Simulation summary

Pb2Zn2STe3 (space group R3m) | PBEsol | unit-cell volume (hexagonal axes): 775.7 Å³ | number of formula units Z: 3
Mg3BN3 (magnesium boronitride) (space group P4/mmm) | HSE06 | unit-cell volume: 74.55 Å³ | number of atoms in the cell: 7 | volume per atom: 10.65 Å³
BaInSnH (space group P3m1) | PET-OMAD-S (machine-learned potential) | unit-cell volume: 102.4 Å³ | number of formula units Z: 1
SiO2 (silicon(IV) oxide) (space group P1) | MACE-MPA-0+D3(BJ) (machine-learned potential) | unit-cell volume (12 atoms): 206.5 Å³
MgZr3N (space group Pmmm) | HISS | unit-cell volume (5 atoms): 94.92 Å³ | volume per atom: 18.98 Å³
ordered WVSTe2.5Se0.5 (space group Cm) | rev-vdW-DF2 | unit-cell volume (24 atoms): 551.2 Å³
HfMn6GaGe5 (space group P6mm) | r2SCAN | unit-cell volume (Z = 1): 183.6 Å³
K2CdSiSe4 (space group I-42m) | MS0 | unit-cell volume: 521.6 Å³ | number of formula units Z: 2
LiTaO3 (lithium metatantalate) (space group R-3c) | PBEsol | unit-cell volume (hexagonal axes): 319.0 Å³ | number of atoms in the cell: 30
Y3Te2S2 (space group C2/m) | r2SCAN+rVV10 | unit-cell volume (14 atoms): 386.4 Å³ | volume per atom: 27.60 Å³
Mn3Ti2Si3 (space group Ima2) | PBE | unit-cell volume: 418.2 Å³ | number of formula units Z: 4 | volume per atom: 13.07 Å³
Cs2AgPbF6 (space group Fm-3m) | HSE06 | unit-cell volume (Z = 4): 807.2 Å³ | volume per atom: 20.18 Å³
Sc2SiO5 (space group Cmc21) | PBEsol | unit-cell volume (Z = 4): 362.5 Å³
VCu2 (space group Immm) | PBEsol | unit-cell volume (6 atoms): 70.86 Å³ | volume per atom: 11.81 Å³
ordered In0.5Al0.5N (space group P3m1) | PET-OMat-S (machine-learned potential) | unit-cell volume: 52.99 Å³ | number of atoms in the cell: 4
Zr2VCu3 (space group P4/mmm) | r2SCAN+rVV10 | unit-cell volume: 92.52 Å³ | number of formula units Z: 1